## MgAl2 (Fd-3m)
r2SCAN meta-GGA results
magnetic moment per atom: 0.00 μB/atom

## cubic HgF2 (#225)
DFT (PBE) results
polycrystalline Poisson's ratio ν (Hill average): 0.435
longitudinal acoustic velocity (polycrystalline average): 3.417 km/s
transverse wave speed c_T in a polycrystalline solid: 1.158 km/s
Debye temperature from elastic constants: 158.9 K

## triclinic As2OI4 (#2)
r²SCAN+D4 results
crystallographic density D_x: 4.38 g/cm^3
energy relative to competing phases: 57 meV/atom

## GaAlN2 (R3m), +1.6% biaxial strain in the (0001) plane, other dimensions held
rev-vdW-DF2 results
conduction-band effective mass: 0.21 m0